crystal, symmetry, functional, result
ErPdGa2, Cmcm, r²SCAN, energy above hull 0.0 meV/atom; states at Fermi level 0.36 per eV per atom; unenhanced Sommerfeld coefficient 3.40 mJ/(mol K²); density 9.57 g/cm³
La2Ni3OsSi4, P-4m2, r²SCAN, energy above hull 0.0 meV/atom; cohesive energy 5.64 eV/atom; states at Fermi level 0.37 per eV per atom; unenhanced Sommerfeld coefficient 8.8 mJ/(mol K²); density 7.65 g/cm³; formation energy with spin-orbit coupling -0.776 eV/atom
FePd2Au3, P-1, r²SCAN, energy above hull 32 meV/atom; cohesive energy 3.94 eV/atom; states at Fermi level 0.45 per eV per atom; unenhanced Sommerfeld coefficient 6.36 mJ/(mol K²); density 14.98 g/cm³; formation energy with spin-orbit coupling -0.092 eV/atom
Pt5Bi8I3, C2/m, r2SCAN+rVV10, energy above hull 28 meV/atom; cohesive energy 3.76 eV/atom; states at Fermi level 0.24 per eV per atom; unenhanced Sommerfeld coefficient 9.1 mJ/(mol K²); density 11.02 g/cm³; formation energy with spin-orbit coupling -0.220 eV/atom
Nb5Ir4Au, P4/mmm, r²SCAN, energy above hull 9 meV/atom; cohesive energy 6.92 eV/atom; states at Fermi level 0.77 per eV per atom; unenhanced Sommerfeld coefficient 18.2 mJ/(mol K²); density 14.71 g/cm³; formation energy with spin-orbit coupling -0.514 eV/atom
PdCuGe, C2/m, r²SCAN, energy above hull 76 meV/atom; cohesive energy 4.16 eV/atom; states at Fermi level 0.23 per eV per atom; unenhanced Sommerfeld coefficient 1.65 mJ/(mol K²); density 9.33 g/cm³
Y12Cu5In, Immm, r²SCAN, energy above hull 10 meV/atom; cohesive energy 4.18 eV/atom; states at Fermi level 0.76 per eV per atom; unenhanced Sommerfeld coefficient 32.2 mJ/(mol K²); density 5.32 g/cm³
Hf5Sn4, P63/mcm, r²SCAN, energy above hull 0.0 meV/atom; cohesive energy 5.42 eV/atom; states at Fermi level 0.41 per eV per atom; unenhanced Sommerfeld coefficient 8.82 mJ/(mol K²); density 11.69 g/cm³; formation energy with spin-orbit coupling -0.439 eV/atom
CoPt4Cu2, Cmmm, r²SCAN, energy above hull 92 meV/atom; cohesive energy 5.11 eV/atom; states at Fermi level 0.69 per eV per atom; unenhanced Sommerfeld coefficient 11.34 mJ/(mol K²); density 16.59 g/cm³; formation energy with spin-orbit coupling -0.069 eV/atom
YRhAs, P-62m, r²SCAN, energy above hull 47 meV/atom; cohesive energy 5.37 eV/atom; states at Fermi level 0.65 per eV per atom; unenhanced Sommerfeld coefficient 4.56 mJ/(mol K²); density 8.05 g/cm³
FeAl6Si2, P-62m, r²SCAN, energy above hull 94 meV/atom; cohesive energy 3.97 eV/atom; states at Fermi level 0.19 per eV per atom; unenhanced Sommerfeld coefficient 4.14 mJ/(mol K²); density 3.33 g/cm³
NdMg2Pd9, P4/mmm, r²SCAN, energy above hull 25 meV/atom; states at Fermi level 0.87 per eV per atom; unenhanced Sommerfeld coefficient 24.5 mJ/(mol K²); density 9.82 g/cm³